DFT results

- La₃Rh₂Si₄ in C2/m, #12: r²SCAN L* 72, a* coordinate in CIELAB color space 2, color parameter b* -3, chroma (C*ab) 4
- Hf₃Cu₆Ga₅ in Immm, #71: r²SCAN L* 76, a* coordinate in CIELAB color space -1, color parameter b* 6, chroma (C*ab) 7
- Y6RhZn5 in Cmmm: r²SCAN L* 73, a* coordinate in CIELAB color space 1, color parameter b* 0.00, chroma (C*ab) 1
- LuAg₆O₈Cl in Fm3̄m, #225: r²SCAN L* 60, a* coordinate in CIELAB color space -8, color parameter b* 0.00, chroma (C*ab) 8
- NiIrPt₂ in Cmmm, #65: r²SCAN L* 88, a* coordinate in CIELAB color space 0.00, color parameter b* 3, chroma (C*ab) 3
- La₂MgCu₃ in P3̄m1, #164: r²SCAN L* 81, a* coordinate in CIELAB color space -3, color parameter b* 9, chroma (C*ab) 9
- CoNiAl₂ in P4/mmm, #123: r²SCAN L* 68, a* coordinate in CIELAB color space 7, chroma (C*ab) 7
- MgPdRh₂O₆ in Cmmm, #65: r²SCAN L* 60, a* coordinate in CIELAB color space -4, color parameter b* -7, chroma (C*ab) 8
- La₅NiAu₂ in Pbam, #55: r²SCAN L* 83, a* coordinate in CIELAB color space -3, color parameter b* 13, chroma (C*ab) 14
- Sr₆AgAu₅ in Cmmm, #65: r²SCAN L* 69, a* coordinate in CIELAB color space -3, color parameter b* 11, chroma (C*ab) 11
- Sc₂Sb in I4/mmm, #139: r²SCAN L* 65, a* coordinate in CIELAB color space 2, color parameter b* -8, chroma (C*ab) 8
- Sr3Ca2Pd2 in C2/m: r²SCAN L* 81, a* coordinate in CIELAB color space -1, color parameter b* 18, chroma (C*ab) 18
- Sc₃Mg₂Pd₂ in C2/m, #12: r²SCAN L* 79, a* coordinate in CIELAB color space -1, color parameter b* 7, chroma (C*ab) 7
- Sc₄SnAsTe₂ in P2/m, #10: r²SCAN L* 68, a* coordinate in CIELAB color space 1, color parameter b* 1, chroma (C*ab) 1
- simple cubic tin: r²SCAN L* 97, a* coordinate in CIELAB color space 0.00, color parameter b* 1, chroma (C*ab) 1
- Y4Al2O in I4/mmm: r²SCAN L* 75, a* coordinate in CIELAB color space 4, color parameter b* 2, chroma (C*ab) 4